Calculated properties

With DFT-r2SCAN, we obtain for Ca2NF (I41/amd) a conduction-band effective mass of 0.40 mₑ.

With PBEsol+SOC, we obtain for Cu2NaKTe2 (P-3m1) a conduction-band effective mass of 0.09 mₑ.